Calculated properties

When Ca3NiPt8 (R-3m) is calculated with r²SCAN, the electrons per atom (filled shells, Ni 3d) is 8.8, the band centre from the Fermi level (filled shells, Ni 3d) is -1.63 eV, the electrons per atom (filled shells, Pt 5d) is 9.1 and the band centre from the Fermi level (filled shells, Pt 5d) is -3.27 eV.

We ran GGA-PBEsol on BaBrPtSr (P2₁/m) and found that its energy of formation is -1.31 eV/atom.